DFT results

Formula & Symmetry & Functional & Result \\
\hline
Cs2SnF6 & P-3m1 & HSE06 & calculated smallest direct gap 8.00 eV; ρ 4.56 g cm⁻³; energy above the lowest-energy combination of other phases -57 meV per atom \\
CoMnF8 & P-1 & r2SCAN+U & ρ 3.70 g cm⁻³ \\
InAl2N3 & P3m1 & PBEsol & unit-cell edge length a 3.229 angstrom; cell parameter along the c axis 8.018 angstrom; ρ 4.835 g cm⁻³; average nearest-neighbor distance 1.922 angstrom \\
Be16C3N7 & R-3m & r2SCAN & ρ 2.59 g cm⁻³; energy above the lowest-energy combination of other phases 79 meV per atom; cohesive energy 5.34 eV atom⁻¹; density of states at the Fermi level 0.06 per eV per atom \\